Computed values

AlBN2 (P-6m2) by r2SCAN+rVV10 -> unit cell volume (4 atoms) 48.87 Å³
CuHg2PCl2 (Fdd2) by HSE06 -> unit cell volume 1352 Å³, number of atoms in the cell 48
cesium vanadium bromide Cs3V2Br9 (P63/mmc) by r2SCAN+U -> unit cell volume 967.1 Å³, number of atoms in the cell 28
β-cuprous chloride by GFN1-xTB (tight binding) -> unit cell volume (4 atoms) 83.66 Å³